Computed values

When conichalcite CaCu(AsO4)(OH) is calculated with r2SCAN meta-GGA, the stiffness coefficient c11 is 198 GPa, the stiffness coefficient c12 is 60.6 GPa, the stiffness coefficient c13 is 59.8 GPa, the stiffness coefficient c22 is 160 GPa, the stiffness coefficient c23 is 64.4 GPa and the stiffness coefficient c33 is 121 GPa.
We ran r2SCAN+rVV10 on CrPS4 (#2) and found that its stiffness coefficient c45 is 0.8 GPa, its stiffness coefficient c46 is 0.3 GPa and its stiffness coefficient c56 is -4.1 GPa.
We ran r2SCAN meta-GGA on Mn8Si2B3 (#59) and found that its stiffness coefficient c11 is 244 GPa, its stiffness coefficient c12 is 117 GPa, its stiffness coefficient c13 is 96.1 GPa, its stiffness coefficient c22 is 310 GPa, its stiffness coefficient c23 is 61.6 GPa and its stiffness coefficient c33 is 279 GPa.
When C12H8CoN4 (#15) is calculated with r2SCAN+rVV10, the stiffness coefficient c44 is 6.9 GPa, the stiffness coefficient c55 is 8.9 GPa, the stiffness coefficient c66 is 3.2 GPa, the stiffness coefficient c15 is -19.1 GPa, the stiffness coefficient c25 is -1.5 GPa and the stiffness coefficient c35 is -0.5 GPa.
We ran r2SCAN meta-GGA on Na2H4Te2O7 (#2) and found that its stiffness coefficient c11 is 54.8 GPa, its stiffness coefficient c12 is 14.3 GPa, its stiffness coefficient c13 is 13.4 GPa, its stiffness coefficient c22 is 28.4 GPa, its stiffness coefficient c23 is 9.2 GPa and its stiffness coefficient c33 is 61.7 GPa.
We ran r2SCAN meta-GGA on HfZrGe2O8 (#119) and found that its stiffness coefficient c11 is 384 GPa, its stiffness coefficient c12 is 83.5 GPa, its stiffness coefficient c13 is 148 GPa, its stiffness coefficient c33 is 455 GPa, its stiffness coefficient c44 is 93.1 GPa and its stiffness coefficient c66 is 41.4 GPa.
We ran r2SCAN meta-GGA on Tb4Fe3B6 (#12) and found that its stiffness coefficient c46 is -5.8 GPa.
When Dy2VO5 (#14) is calculated with r2SCAN+U, the stiffness coefficient c11 is 165 GPa, the stiffness coefficient c12 is 137 GPa, the stiffness coefficient c13 is 53.2 GPa, the stiffness coefficient c22 is 294 GPa, the stiffness coefficient c23 is 91.2 GPa and the stiffness coefficient c33 is 195 GPa.
When La2Rh2In3 (C2/m) is calculated with r2SCAN meta-GGA, the stiffness coefficient c46 is -7.1 GPa.
We ran r2SCAN meta-GGA on CuPd3Se6 (#146) and found that its stiffness coefficient c15 is 5.6 GPa.
When MgCd2S3 (#36) is calculated with r2SCAN meta-GGA, the stiffness coefficient c11 is 85.8 GPa, the stiffness coefficient c12 is 50.9 GPa, the stiffness coefficient c13 is 43.8 GPa, the stiffness coefficient c22 is 85.8 GPa, the stiffness coefficient c23 is 44.1 GPa and the stiffness coefficient c33 is 92.8 GPa.
When Gd7RuI12 (R-3) is calculated with r2SCAN+rVV10, the stiffness coefficient c15 is -1.5 GPa.